Calculated properties

FeCo₃Li₃O₈ [C2/m]
functional: r2SCAN+U
unit cell volume: 256.8 Å³
number of formula units Z: 2